Computed values

Ge2 Mo1 Si2 W1 (space group Amm2, orthorhombic) was studied in LDA, where its conventional cell volume (24 atoms) equals 335.2 Å³ and its volume per atom equals 13.96 Å³.

Within PBEsol+D3, Ag1 As1 Ca2 (space group Fm-3m, cubic) is found to have a conventional cell volume (Z = 4) of 363.5 Å³.

Within r2SCAN, MgBe5SiC4 (space group R3m) is found to have a conventional cell volume (hexagonal axes, Z = 3) of 273.6 Å³.

orthorhombic TiNiSi (space group Pnma, orthorhombic) was studied in PET-OMat-S (machine-learned potential), where its conventional cell volume (Z = 4) equals 158.2 Å³.

EuGe2-type CaSi2 was studied in PET-OMAD-S (machine-learned potential), where its conventional cell volume (3 atoms) equals 62.03 Å³ and its volume per atom equals 20.68 Å³.

Within PET-OMat-S (machine-learned potential), B2 Cd1 O4 (space group Cccm, orthorhombic) is found to have a conventional cell volume (Z = 4) of 275.4 Å³.

Hf1 O8 Ti3 (space group Cmmm, orthorhombic) was studied in PBE+U, where its conventional cell volume equals 274.0 Å³ and its number of formula units Z equals 2.

AuAsO4 (space group C2/c) was studied in PBEsol (remark: doubtful: it relaxed to a cell whose proportions differ from the given one's by over 8%), where its conventional cell volume (24 atoms) equals 377.8 Å³.

Within r2SCAN, C4 Cr6 Hf1 N4 Ti1 (space group P-1, triclinic) is found to have a conventional cell volume of 143.2 Å³ and a number of formula units Z of 1.

Within r2SCAN+U, Cr2 Ge1 O5 (space group Cmcm, orthorhombic) is found to have a conventional cell volume (32 atoms) of 344.3 Å³.

Within PBEsol+D3(BJ), H5 Ir1 Sr2 (space group I4mm, tetragonal) is found to have a conventional cell volume of 206.0 Å³ and a number of formula units Z of 2.

Bi2 Mg4 Na1 Sb1 (space group P4/mmm, tetragonal) was studied in PBEsol, where its conventional cell volume equals 237.4 Å³, its number of atoms in the cell equals 8 and its volume per atom equals 29.68 Å³.

Within PET-MAD-S 1.6 (machine-learned potential), Cs1 Ga1 H1 P1 (space group P3m1, trigonal) is found to have a conventional cell volume of 91.40 Å³ and a number of atoms in the cell of 4.

Cd3HgZn2S6 (space group Cm) was studied in PBE, where its conventional cell volume (24 atoms) equals 579.8 Å³.

Within PET-OMAD-S (machine-learned potential), InGaPAs (space group P3m1) is found to have a conventional cell volume (4 atoms) of 96.30 Å³.

Within PBEsol+D3(BJ), Al4 As1 P1 Sb2 (space group Pm, monoclinic) is found to have a conventional cell volume (8 atoms) of 198.7 Å³.

Within r2SCAN, Ga1 Mn1 (space group I41/amd, tetragonal) is found to have a conventional cell volume of 112.7 Å³ and a number of atoms in the cell of 8.

Within PBEsol, Hf1 O8 Ru1 W2 (space group Cmm2, orthorhombic) is found to have a conventional cell volume (Z = 2) of 271.2 Å³.

Within MACE-MPA-0 (machine-learned potential), Mn1 Ni1 Te2 (space group R-3m, rhombohedral) is found to have a conventional cell volume (hexagonal axes) of 254.2 Å³, a number of formula units Z of 3 and a volume per atom of 21.18 Å³.

P3 Rh1 Si3 (space group R3m, rhombohedral) was studied in r2SCAN, where its conventional cell volume (hexagonal axes, Z = 3) equals 357.2 Å³.

Al1 Ga1 Sc1 Zn1 (space group Pmmm, orthorhombic) was studied in PBEsol, where its conventional cell volume (Z = 1) equals 65.06 Å³.

Mn1 Os1 Sn4 (space group I422, tetragonal) was studied in PBEsol, where its conventional cell volume equals 230.7 Å³ and its number of formula units Z equals 2.

Within MACE-MPA-0 (machine-learned potential), Au2 Cd2 La1 (space group I4/mmm, tetragonal) is found to have a conventional cell volume of 241.0 Å³ and a number of formula units Z of 2.

Cu1 Ra1 Rb2 (space group P-3m1, trigonal) was studied in r2SCAN, where its conventional cell volume (8 atoms) equals 494.6 Å³ and its volume per atom equals 61.82 Å³.

B1 Pt2 (space group P63/mmc, hexagonal) was studied in MACE-MPA-0 (machine-learned potential), where its conventional cell volume (Z = 2) equals 79.05 Å³.

Mn3OF8 (space group Cc) was studied in r2SCAN+U, where its conventional cell volume (Z = 4) equals 567.4 Å³.

wurtzite GaP (space group P63mc) was studied in GFN1-xTB (tight binding), where its conventional cell volume equals 90.12 Å³, its number of atoms in the cell equals 4 and its volume per atom equals 22.53 Å³.

Within GFN1-xTB (tight binding), Nb1 S4 Se4 W3 (space group Imm2, orthorhombic) is found to have a conventional cell volume of 422.0 Å³, a number of atoms in the cell of 24 and a volume per atom of 17.58 Å³.

Within r2SCAN+rVV10, Ti4In2C3 (space group P63/mmc) is found to have a conventional cell volume (18 atoms) of 248.6 Å³.

As2 La8 S3 Sb3 (space group C2/m, monoclinic) was studied in r2SCAN, where its conventional cell volume equals 972.7 Å³ and its number of formula units Z equals 2.

Within r2SCAN, ZrCr3 (space group R-3m) is found to have a conventional cell volume (hexagonal axes) of 586.8 Å³ and a number of formula units Z of 9.

Within SevenNet-0 (machine-learned potential), Na1 O3 P1 (space group R-3c, rhombohedral) is found to have a conventional cell volume (hexagonal axes, 30 atoms) of 437.9 Å³.